Calculated properties

## tetragonal La2Pd3Al4Sn in P-4m2
r²SCAN results
density of states at the Fermi level: 0.59 per eV per atom

## MgRuGa2 in Cmcm
r²SCAN results
density of states at the Fermi level: 0.28 per eV per atom

## orthorhombic La2Ni2Si in Immm
r²SCAN results
density of states at the Fermi level: 0.61 per eV per atom

## tetragonal Ba2Zn3Al5 in P-4m2
r²SCAN results
density of states at the Fermi level: 0.45 per eV per atom

## hexagonal Ti4InC3 in P6_3/mmc
r²SCAN results
density of states at the Fermi level: 0.26 per eV per atom

## triclinic Mn13Fe2 in P-1
r²SCAN results
density of states at the Fermi level: 0.56 per eV per atom

## tetragonal Ta5Rh4Ir in P4/mmm
r²SCAN results
density of states at the Fermi level: 0.70 per eV per atom

## tetragonal Rh5Ir4Pt in P4/mmm
r²SCAN results
density of states at the Fermi level: 1.09 per eV per atom